Calculated properties

| compound | symmetry | functional | result |
|---|---|---|---|
| PbZn31Te32 | P-4m2, no. 115 | r²SCAN+rVV10 | conventional cell volume (64 atoms) 1830 Å³ |
| Ge3Sn3N8 | P-6 | PBEsol | volume of the conventional unit cell (14 atoms) 198.9 Å³ |